Compound  Space group  System  Theory  Result  experiment
AgP15  No. 2  -  r2SCAN+rVV10  C11 50.1 GPa; C12 34.7 GPa; C13 10.5 GPa; C22 137 GPa; C23 17.9 GPa; C33 37.2 GPa  -
LiV(SO4)2  No. 1  -  r2SCAN+U  formation energy from the elements -1.92 eV per atom  -
Ba2Cu2ZrS5  No. 12  holes  HSE06 + spin-orbit coupling  maximum PF/τ at 300 K 8.8 ×10¹⁰ W/(m K² s); maximum PF/τ at 600 K 24 ×10¹⁰ W/(m K² s); maximum PF/τ at 900 K 36 ×10¹⁰ W/(m K² s)  -
Cu8Cd3AlSn3MoSe12S4  No. 6  -  DFT (r2SCAN)  site magnetic moment (max.) 1.75 μB; Js 0.05 T  -
orthorhombic perovskite calcium titanate  -  -  DFT (r2SCAN)  D_calc 4.06 g cm⁻³; energy relative to competing phases -32 meV/atom; cohesive energy per atom 6.50 eV per atom  density = 4.03 g/cm³ (orthorhombic perovskite)
La3AuS6  No. 2  -3.6% biaxial strain in the (001) plane  PBE0  lowest q = 0 optical phonon frequency ν_opt (minus sign if imaginary) 48.42 1/cm  -
double perovskite Ba2SmSbO6  -  electrons  hybrid DFT (HSE06)  highest power factor normalised by the relaxation time at 300 K with a Seebeck coefficient of magnitude no less than 100 microvolts per K 2.5 ×10¹⁰ W/(m K² s); highest power factor normalised by the relaxation time at 600 K with a Seebeck coefficient of magnitude no less than 100 microvolts per K 24 ×10¹⁰ W/(m K² s)  -
LaAu3C3  No. 164  -  DFT (r2SCAN)  D_calc 10.37 g cm⁻³; energy relative to competing phases 55 meV/atom; cohesive energy per atom 5.68 eV per atom; electronic density of states at the Fermi level N(EF) 0.20 per eV per atom  -
ordered Cs0.5Rb0.5C  No. 62  -  DFT (r2SCAN)  bulk modulus B0 18 GPa  -
ordered AlSb0.125As0.875  No. 216  Mn-on-Al substitution (MnAl)  r2SCAN, against HSE06's band edges  acceptor transition level relative to the valence band maximum 0.77 eV; deepest defect transition level, from the nearer of the VBM and CBM 0.77 eV  -
Sr-terminated SrHfO3(101) covered by In(101)  -  -  r2SCAN+rVV10 with HSE06 band edges  barrier height ΦBn 2.26 eV  -
Cu3GeO2(PO4)2  No. 11  -  DFT (r2SCAN)  rigidity modulus 48.8 GPa; elastic modulus (E) 125 GPa; lateral contraction ratio ν 0.28; D_calc 4.47 g cm⁻³; bulk modulus −V(∂P/∂V) 85.0 GPa; elastic anisotropy index Aᵁ 1.1  -
ordered Ti2Ga0.5Al2.5  No. 83  -  DFT (r2SCAN)  imaginary part of the interband dielectric function at 3 eV 13; imaginary part of the interband dielectric function at 5 eV 12  -
MoRu3Ga2  No. 123  -  DFT (r2SCAN)  real part of the relative permittivity at 633 nm 11; ε″(633 nm) 26  -
Li2MnPaSe4  I-4m2  -  hybrid DFT (HSE06)  calculated band gap 1.84 eV  -
MoRu6  No. 12  -0.8% biaxial strain in the (001) plane  SevenNet-l3i5 (machine-learned potential)  strain energy 2.062 meV/atom; half-trace of the in-plane stress tensor (compression negative) -2.932 GPa  -